Computed values

| formula | symmetry | functional | calculated lowest direct G₀W₀ quasiparticle gap including SOC [eV] | calculated energy difference between the lowest direct and fundamental quasiparticle gaps (G₀W₀ including spin–orbit coupling) [eV] |
|---|---|---|---|---|
| ZrBaSe₃ | Pnma | G0W0 from r2SCAN (with r2SCAN's spin-orbit coupling added) | 1.47 | 0.00 |
| AlIn₃K₄P₄ | Pm | G0W0 from r2SCAN (with r2SCAN's spin-orbit coupling added) | 1.56 | 0.07 |
| Zr₃GeO₈ | I-42m | G0W0 from r2SCAN (with r2SCAN's spin-orbit coupling added) | 6.35 | 0.20 |